First-principles data

At the r2SCAN level, BaCuSb (P6$_3$/mmc) shows a net moment per formula unit of 0.00 μB.
At the PBEsol level, SrTl4 (I4/m) shows a net moment per formula unit of 0.00 μB.
At the LDA level, Fe$_3$Co$_4$Ni$_2$Si$_3$ (P$\bar{3}$m1) (remark: another spin order may be lower) shows a net moment per formula unit of 12.71 μB.
At the LDA level, MnIr$_2$Al$_4$ (R$\bar{3}$m) shows a net moment per formula unit of 2.93 μB.
According to r2SCAN, NaLiMnF₄ (#91) has a net moment per formula unit of 0.00 μB.
According to r2SCAN+U, Mg5VO6 (C2/m) has a net moment per formula unit of 0.00 μB.
According to r2SCAN, hexagonal PdTe has a net moment per formula unit of 0.00 μB.
According to r2SCAN, Nb$_4$MoGe$_5$Sb$_5$ (P4/n) has a net moment per formula unit of 0.00 μB.
According to r2SCAN+rVV10, Cs$_2$InCl$_4$ (Cmmm) has a net moment per formula unit of 0.00 μB.
At the r2SCAN+rVV10 level, BaAmCl6 (R-3) shows a net moment per formula unit of 5.00 μB.
At the PBEsol+SOC level, Fe$_7$Mn (Pmmm) shows a net moment per formula unit of 17.23 μB.
According to r2SCAN, Ga$_3$P$_3$N$_8$ (P$\bar{1}$) has a net moment per formula unit of 0.00 μB.
At the r2SCAN+rVV10 level, ScPdGe (P$\bar{6}$2m) shows a net moment per formula unit of 0.00 μB.
According to r2SCANh, Zn8Ta7O24(PO4) (Pm) has a net moment per formula unit of 0.00 μB.
According to r2SCAN+U, Na$_3$Fe$_5$Mo$_2$O$_{10}$ (P$\bar{1}$) has a net moment per formula unit of 0.00 μB.
At the LDA level, Mn$_3$AsCl$_2$Br (Pm) (remark: another spin order may be lower) shows a net moment per formula unit of 14.38 μB.
According to vdW-DF2, BaVSn$_2$F$_8$ (P$\bar{1}$) has a net moment per formula unit of 3.0 μB.
At the r2SCAN level, Cs$_2$CuMnI$_3$Cl$_3$ (Fmm2) (remark: another spin order may be lower) shows a net moment per formula unit of 4.0 μB.
At the r2SCAN+U level, Mg$_{30}$FeGeO$_{32}$ (P4/mmm) shows a net moment per formula unit of 0.00 μB.
According to r2SCAN, Hf2TaC (P4/nmm) has a net moment per formula unit of 0.00 μB.
At the MS-B86bl level, C15 GdNi$_2$ shows a net moment per formula unit of 0.00 μB.
According to r2SCAN+rVV10, Nb$_2$CO$_2$ (R$\bar{3}$m) has a net moment per formula unit of 0.00 μB.
At the HISS level, Fe5AgPt3Ni (Pmm2) (remark: another spin order may be lower) shows a net moment per formula unit of 17.99 μB.
At the BLYP+U level, Gd$_2$BiO$_2$ (I4/mmm) (remark: other calculations of this phase find no net moment) shows a net moment per formula unit of 14.00 μB.
According to r2SCAN, Sr2NiAsO6 (Fm-3m) has a net moment per formula unit of 0.00 μB.
At the r2SCAN level, Cu$_2$SeS (P$\bar{4}$m2) shows a net moment per formula unit of 0.00 μB.
According to r2SCAN+rVV10, Ca$_3$SiO$_4$(O$_2$) (C2/c) has a net moment per formula unit of 0.00 μB.
At the r2SCAN level, La$_4$Pt (I4/m) shows a net moment per formula unit of 0.00 μB.
According to r2SCAN, Cs$_4$MgI$_3$Br$_3$ (R3c) has a net moment per formula unit of 0.00 μB.
According to r2SCAN, Ti$_2$CoRh (P4/mmm) has a net moment per formula unit of 0.00 μB.
At the HSE06 level, Ti$_4$CoAg$_3$ (P4/mmm) (remark: another spin order may be lower) shows a net moment per formula unit of 4.58 μB.
According to r2SCAN+U, Na2CrTi3(PO4)6 (P1) has a net moment per formula unit of 2.00 μB.